| Crystal | Symmetry | Method | C_v(50 K) [J/(mol K)] | C_v(100 K) [J/(mol K)] | C_v(200 K) [J/(mol K)] | C_v(298 K) [J/(mol K)] | C_v(600 K) [J/(mol K)] | C_v(1000 K) [J/(mol K)] | expt. |
|---|---|---|---|---|---|---|---|---|---|
| rhombohedral ordered SrTe0.5Se0.5 | R-3m, no. 166 | r2SCAN+rVV10 | 24.2 | 40.6 | 47.2 | 48.6 | 49.6 | 49.8 | - |
| Na4Ga3Ge3O12Br sodalite | - | r²SCAN | 94 | 218 | 361 | 437 | 527 | 557 | - |
| trigonal ZnC2O4·4H2O | P3_121, no. 152 | r2SCAN+rVV10 | 53 | 114 | 192 | 243 | 331 | 382 | - |
| cubic Sc6Al2O | Fm-3m, no. 225 | r²SCAN | 37.8 | 117.0 | 183.6 | 204.3 | 218.7 | 222.3 | - |
| Cu3PO4 | P-3m1 | r²SCAN | 50.4 | 87.2 | 127.2 | 150.4 | 180.8 | 192.0 | - |
| LaCu | Pnma | r²SCAN | 27.4 | 42.0 | 47.6 | 48.8 | 49.6 | 49.8 | - |
| RbAuBr4 | P21/c | r2SCAN+rVV10 | 85.8 | 121.2 | 140.4 | 145.2 | 148.8 | 149.4 | - |
| rhombohedral Ni2FeNbO6 | R3, no. 146 | r2SCAN+U | 19 | 70 | 151 | 192 | 232 | 243 | - |
| Cs2TiF6 | P-3m1 | r²SCAN | 74.7 | 122.4 | 171.9 | 194.4 | 216.0 | 221.4 | - |
| rhombohedral tellurium (Te) | R-3, no. 148 | r2SCAN+rVV10 | 15.2 | 21.5 | 24.0 | 24.5 | 24.8 | 24.9 | Te (hexagonal, P3121): heat capacity 25.6 J/(mol K) (298 K) |
| L12 ScPd3 | Pm-3m | r²SCAN | 32.0 | 69.6 | 90.4 | 95.6 | 98.8 | 99.2 | - |
| tetragonal MgZrPd2Sb2 | I-42d, no. 122 | r²SCAN | 44.4 | 100.2 | 134.4 | 142.2 | 147.6 | 148.8 | - |
| Ba2Mg17 | R-3m | r²SCAN | 131 | 306 | 418 | 448 | 467 | 471 | - |
| monoclinic YVF7 | P2_1/c, no. 14 | r2SCAN+U | 33.3 | 90.0 | 155.7 | 185.4 | 212.4 | 220.5 | - |
| TiSb2 | I4/mcm | r²SCAN | 24.6 | 50.4 | 66.9 | 71.1 | 73.8 | 74.4 | - |
| AgCd2GaS4 | I-42m | r²SCAN | 68.0 | 117.6 | 167.2 | 183.2 | 195.2 | 197.6 | - |